First-principles data

Task: estimate the r2SCAN+U+rVV10 result for tetragonal K₂NiBrCl₄ (P4/mmm, No. 123).
Answer: unit cell volume 224.2 Å³ and number of formula units Z 1

Task: estimate the DFT (PBE) result for tetragonal MgHfO₃ (I4/mcm, No. 140).
Answer: unit cell volume 248.2 Å³ and number of formula units Z 4

Task: estimate the SevenNet-l3i5 (machine-learned potential) result for tetragonal Pb₄SiGe (P4/mmm, No. 123).
Answer: unit cell volume 180.0 Å³ and number of atoms in the cell 6

Task: estimate the r2SCAN meta-GGA result for orthorhombic Hf₃Cu₂Ge₃ (Cmcm, No. 63).
Answer: unit cell volume (32 atoms) 523.2 Å³